DFT results

* NaF2 (Immm, #71): r2SCAN volume 12.6 Å³ per atom
* C14H12BBrN2O2 (C2/m, #12): r2SCAN+rVV10 mean Bader charge (C) 0.10 e, mean Bader charge (H) 0.17 e, mean Bader charge (B) 2.30 e, mean Bader charge (O) -1.47 e, mean Bader charge (N) -1.32 e, mean Bader charge (Br) -0.11 e
* Mg2WN3 (C2/c, #15): HSE06 theoretical band gap 0.00 eV
* Sr2PaNpO6 (P21/c): r2SCAN+U volume 16.3 Å³ per atom
* Y3C (R-3m, #166): r2SCAN log moment slope with log volume 0.89, hydrostatic bulk modulus 51.5 GPa
* C17H14N4S (P21, #4): r2SCAN+rVV10 shifted to the HSE06 gap refractive index at long wavelengths 1.95, electronic permittivity 3.82, refractive index at 589 nm 2.09, birefringence at long wavelengths 0.246, birefringence at 589 nm 0.364, Abbe number 7.1
* Sr4N2HCl (R-3m, #166): PBEsol (remark: without LO-TO splitting) highest zone-center phonon frequency 756 cm⁻¹
* Y4InN3 (P63/mmc, #194): r2SCAN interband ε2 (0.5 eV) 11, interband ε2 (0.75 eV) 9.2, interband ε2 (1 eV) 17, interband ε2 (1.25 eV) 23, interband ε2 (1.5 eV) 12, interband ε2 (2 eV) 6.2
* Mg3RuIr2Sn3 (P-62m, #189): r2SCAN absorption of a small sphere in water (400 to 700 nm) 21 μm²/μm³, absorption of a small sphere in water (700 to 1350 nm) 5.5 μm²/μm³
* CaAl2Sb2O7 (R-3, #148): HSE06 theoretical band gap 4.42 eV
* Ti2Ga on InAlP2(001): r2SCAN with HSE06 band edges (remark: this method failed its lab check) electron barrier 0.94 eV, hole barrier 1.29 eV
* BaBi2Al2O7 (R32, #155): HSE06 theoretical least direct gap 4.70 eV, theoretical band gap with spin-orbit coupling 4.45 eV, theoretical least direct gap with spin-orbit coupling 4.58 eV
* Y3Ni2Rh2Si4 (Immm, #71): r2SCAN shear modulus 70.0 GPa, Young's modulus 180 GPa, Poisson ratio 0.28, density 6.16 g/cm³, hydrostatic bulk modulus 137 GPa, universal anisotropy index 0.18
* Ba2Ag3ZnIn4 (P-4m2): r2SCAN interband ε2 (0.5 eV) 65, interband ε2 (0.75 eV) 35, interband ε2 (1 eV) 35, interband ε2 (1.25 eV) 27, interband ε2 (1.5 eV) 24, interband ε2 (2 eV) 13
* KIrS2 (R3m): SevenNet-l3i5 (machine-learned potential) formation energy -0.65 eV per atom
* LiMnP3O9 (P212121, #19): r2SCAN+U distance to the next valence band of its spin 0.00 eV
* gallium oxide, P_{i} diffusion, β-phase, q=+5: RPA+ on r2SCAN's orbitals (remark: In r2SCAN a form with the displaced host atom further from the guest, or the host further rearranged, lies up to 0.2 eV below the lowest compact form; this method missed its lab check) migration barrier (along [0 1 0]) 2.38 eV
* amorphous silicon strontium oxide (Sr/(Si+Sr) = 0.11): r2SCAN with HSE06's shift (remark: a learned potential made the glass) theoretical Tauc gap 7.076 eV, refractive index at 633 nm 1.501
* Ca2PbSiO4I2 (P-1): r2SCAN+rVV10 net magnetic moment 0.00 μB per atom
* Ta3Mo2Ir (Cmmm, #65): r2SCAN permittivity at 633 nm (ε1) 5.9, permittivity at 633 nm (ε2) 39
* Ta2PdGa3 (P63/mmc): r2SCAN absorption of a small sphere in water (400 to 700 nm) 12 μm²/μm³, absorption of a small sphere in water (700 to 1350 nm) 4.7 μm²/μm³
* ScAu4In (Cmmm, #65): r2SCAN electrons per atom (filled shells, Sc 3d) 1.9, band centre from the Fermi level (filled shells, Sc 3d) -2.53 eV, electrons per atom (filled shells, Au 5d) 9.7, band centre from the Fermi level (filled shells, Au 5d) -4.74 eV, electrons per atom (filled shells, In 5s) 1.3, band centre from the Fermi level (filled shells, In 5s) -6.33 eV
* Ca5SnTe6 (C2/m, #12), valence-band holes: HSE06 with spin–orbit coupling Seebeck coefficient at 300 K (doping 1e+18 per cm³) 608 μV/K, Seebeck coefficient at 300 K (doping 1e+19 per cm³) 411 μV/K, Seebeck coefficient at 300 K (doping 1e+20 per cm³) 226 μV/K, Seebeck coefficient at 300 K (doping 1e+21 per cm³) 83 μV/K
* molybdenum trioxide-II (P21/m, #11): r2SCAN+rVV10 shear modulus 49 GPa, Young's modulus 116 GPa
* K2In2Se3 (C2/m, #12): r2SCAN+rVV10 electrons per atom (filled shells, K 3p) 6.0, band centre from the valence band top (filled shells, K 3p) -13.71 eV, electrons per atom (filled shells, In 5s) 1.1, band centre from the valence band top (filled shells, In 5s) -5.37 eV, electrons per atom (filled shells, In 5p) 1.7, electrons per atom (filled shells, Se 4p) 4.8
* Na6MoN4 (P63mc, #186): r2SCAN energy above hull 0.0 meV/atom, cohesive energy 3.25 eV/atom, density 3.01 g/cm³
* zinc-blende SiGe (F-43m), B on Ge's site next to P on Ge's site, an ordered alloy: r2SCAN binding energy (positive if they attract) (B_Ge(-1) + P_Ge(+1) → B_Ge–P_Ge(0)) 0.26 eV
* BaAgSb (P63/mmc, #194): r2SCAN+rVV10 bulk over shear modulus 1.52, longitudinal sound speed 3.64 km/s, transverse sound speed 2.15 km/s, mean sound speed 2.38 km/s, Debye temperature 226 K, minimum lattice thermal conductivity 0.45 W/(m K)
* MgMo3S4 (P-1): r2SCAN gap slope with pressure -11.5 meV/GPa, theoretical gap slope with log volume 1.05 eV, theoretical least direct gap slope with log volume 0.26 eV, hydrostatic bulk modulus 91.5 GPa
* Hf6NiGe2 (P-62m, #189): r2SCAN lowest optical phonon at the zone centre (negative if imaginary) 97.61 cm⁻¹
* Sc3RuGa2Al3 (P-62m, #189), (10-10) surface, 17.2 Å thin film: HSE06 density of states within about 0.2 eV of the Fermi level 0.440 states/eV per atom
* Y3Fe2Ni7 (R-3m, #166): r2SCAN nearest neighbours (Fe–Ni) 2.40 Å, nearest neighbours (Ni–Ni) 2.48 Å, nearest neighbours (Y–Ni) 2.87 Å, nearest neighbours (Y–Fe) 2.89 Å